| Crystal | Space group | Case | Theory | Remark | Result | experimental value |
|---|---|---|---|---|---|---|
| NiBO₃ | R-3c | - | r2SCAN+U | - | net magnetization 0.2 μB/atom | - |
| ZnCo₃(P₂O₇)₂ | P2₁/c | - | r2SCAN+U | - | energy above the convex hull 51 meV per atom; density 4.18 g/cm³ | - |
| TlAg₂InCl₆ (thallium silver indium chloride) | R3 | - | r2SCAN+rVV10 | - | indium 5s band centre (filled states only, valence band top at zero) -7.32 eV; indium 5p occupation number per atom 1.4; chlorine 3p occupation number per atom 5.5; chlorine 3p band centre (filled states only, valence band top at zero) -2.85 eV | - |
| LaBi3Te6 | P21/m | La on Bi's site, site 2e at 0.96 0.25 0.7, in the growth that favours it most | r2SCAN+rVV10 with HSE06 band edges | - | E_form (E_F at midgap) 0.18 eV | - |
| Cu₄Pt intermetallic | C2/m | - | PBEsol | doubtful: it relaxed to a cell whose proportions differ from the given one's by over 8% | minimum optical phonon frequency ω_min at the Γ point (imaginary modes negative) 135.8 1/cm; ρ_ph(300 K) in the ab plane 2.967 μΩ cm; phonon-induced electrical resistivity in the c direction at 300 K 2.992 μΩ cm; electron-phonon interaction constant lambda 0.111; electronic mean free path at T = 300 K 31.87 nm | - |
| Li₂Sc₂Se₃Te | C2 | - | PET-MAD-S 1.6 (machine-learned potential) | - | minimum optical phonon frequency ω_min at the Γ point (imaginary modes negative) 59.45 1/cm | - |
| CsPb₂BiBr₈ (cesium lead bismuth bromide) | P2/m | - | r2SCAN+rVV10 | - | ΔE_f -1.1 eV per atom | - |
| Ti₆Fe₅Ge (titanium iron germanide) | Immm | - | r²SCAN | - | bare plasma frequency ω_pl 3.50 eV; rms electron group velocity at E_F 3.87 ×10⁵ m/s; product of electrical resistivity ρ and carrier mean free path λ 16.9 ×10⁻¹⁶ Ω m²; minimum plasma frequency 3.22 eV; ħω_p (max) 3.81 eV; resistivity–mean free path product along the best axis 14.5 ×10⁻¹⁶ Ω m² | - |
| Cs₃NbOS₃ | R3m | - | r2SCAN+rVV10 | - | cesium 5p occupation number per atom 6.0; cesium 5p band centre (filled states only, valence band top at zero) -7.52 eV; niobium 4d occupation number per atom 3.5; niobium 4d band centre (filled states only, valence band top at zero) -2.50 eV; oxygen 2p occupation number per atom 4.8; oxygen 2p band centre (filled states only, valence band top at zero) -2.82 eV | - |
| Fm-3m LaN(100) on I-42d CuGaS2(101) | - | - | r2SCAN+rVV10 with HSE06 band edges | - | valence band offset of LaN with respect to CuGaS₂ 1.15 eV; conduction band offset of LaN with respect to CuGaS₂ -0.39 eV | - |
| Zr₂PtPd intermetallic | Amm2 | - | PBEsol | without LO-TO splitting | highest Γ-point phonon frequency 190 1/cm | - |
| SrCa₂O₃ (strontium calcium oxide) | P-3m1 | Li substituting for Sr | r2SCAN with HSE06 band edges | further charges may be stable | 0–0 transition energy for electron capture starting from charge state 0 4.07 eV; reorganization energy for electron capture by the q = 0 defect 0.95 eV; ⟨ħω⟩ (e⁻ capture, initial q = 0) 47 meV; lower-bound Huang-Rhys factor for capture of an electron by the defect with charge 0 20.2; classical barrier for electron capture by multiphonon emission at a center of charge 0 2.57 eV; luminescence peak if a centre of charge 0 captures an electron radiatively 3.12 eV | - |
| Y3Cu3Sb4 | I-43d | - | r²SCAN | - | root-mean-square displacement of Y along one axis at 0 K 0.042 Å; root-mean-square displacement of Cu along one axis at 0 K 0.044 Å; root-mean-square displacement of Sb along one axis at 0 K 0.035 Å | - |
| Ti2RuSi2 | P4/mbm | - | PBEsol | - | minimum optical phonon frequency ω_min at the Γ point (imaginary modes negative) 63.83 1/cm | - |
| Ba₃SrMg₂Si₄O₁₄ | Cm | - | r²SCAN | - | upper limit of the phonon spectrum 1059 1/cm; highest LO phonon frequency at Γ 1059 1/cm; phonon band center 420 1/cm; Debye temperature from the mean phonon frequency 805 K; largest phonon band gap 166 1/cm; zero-point vibrational energy 78.1 meV per atom | - |
| C₁₅H₁₅O₂RuS | P-1 | - | HSE06 | - | calculated lowest direct bandgap 3.24 eV; calculated electronic band gap E_g with SOC included 3.18 eV | - |
| FeSi-type osmium monosilicide | - | elements: metals | r²SCAN | - | lowest antisite pair formation energy 1.91 eV | - |
| TiN(001)–PbWO₄(101) interface | - | - | r2SCAN+rVV10 with HSE06 band edges | - | E_c − E_F at the interface 0.90 eV | - |
| RbHoS₂ (rubidium holmium sulfide) | R-3m | at 300 K | r2SCAN+rVV10 | - | phonon frequency at 50% of cumulative κ_lat (grain size 100 nm) 65 1/cm; phonon frequency at 90% of cumulative κ_lat (grain size 100 nm) 118 1/cm | - |
| Cu2InGaTe4 | I-4 | +1.5% biaxial strain in the (110) plane | HSE06 | - | V/N 30 Å³/atom | - |
| InPO₄ (indium orthophosphate) | I-4 | - | r²SCAN | - | energy above the convex hull 122 meV per atom; E_coh 4.99 eV per atom; density 3.35 g/cm³ | InPO4 (orthorhombic, Cmcm): density = 4.9 g/cm³ (298 K) |
| Sc₄S₂TeSeH₄ | C2/m | - | PBEsol | - | calculated E_g (direct) 0.882 eV | - |
| Na₈UO₆ (sodium uranium oxide) | R-3 | - | r2SCAN+rVV10 | - | monolayer WF 2.80 eV; net magnetisation M of the isolated layer 1.4 μB per formula unit; overall nucleus-to-nucleus thickness of the 2D sheet 4.70 Å; relaxation strain of the exfoliated layer 2.1 %; interlayer distance in the bulk crystal 8.68 Å; closest atomic contact between neighboring layers 4.11 Å | - |
| Ag₂Mg₂SiO₅ | Cc | - | r²SCAN | - | ΔE_f -2.2 eV per atom | - |
| Rb₂GeSb₂ | Ibam | on the lattice of Rb2SnSb2 | HSE06 | - | calculated E_g 1.1 eV | - |
| ZnGeAsP | Cc | P-site vacancy | r2SCAN with HSE06 band edges | - | zero-phonon line energy E_ZPL for capture of a hole by the defect with charge -1 0.81 eV; reorganization energy for hole capture by the q = -1 defect 0.16 eV; ⟨ħω⟩ (h⁺ capture, initial q = -1) 20 meV; lower limit on the Huang–Rhys factor for hole capture by a center of charge -1 8.2; classical hole capture barrier from the configuration coordinate diagram (initial charge -1) 0.65 eV; luminescence band maximum for radiative capture of a hole by the defect with charge -1 0.65 eV | - |
| UNiGa₅ intermetallic | P4/mmm | (001) facet | r²SCAN | - | surface energy per unit area 1.4 J/m^2 | - |
| Ba₆BiAs₂Br₃ | C2/m | - | r2SCAN+rVV10 | - | As NQCC (absolute value) 24.2 MHz; highest zero-field quadrupole resonance frequency of the As nuclei 12.2 MHz | - |
| C₁₃H₁₀N₄O₅ | C2 | at 1.5 GPa | rVV10 | doubtful | electron effective mass m* 2.93 m0 | - |
| CaY2 | Cmcm | - | r²SCAN | - | EFG tensor eigenvalue V_zz for Ca -1.16 ×10²¹ V/m²; quadrupole asymmetry parameter for calcium 0.45; Ca NQCC (absolute value) 1.15 MHz; highest zero-field quadrupole resonance frequency of the Ca nuclei 0.241 MHz | - |
| non-crystalline Si₃₆.₂Al₅.₄O₁₄N₄₄.₄ | - | - | r2SCAN+rVV10 | a learned potential made the glass; this method failed its lab check; its conductivities tend to be low | Allen–Feldman thermal conductivity κ_AF at 300 K 1.35 W/m-K; thermal diffusivity (300 K) 0.656 mm²/s | - |
| KPuSiSe₄ | P-1 | - | r2SCAN+rVV10 | - | Pu magnetic moment 4.85 μ_B | - |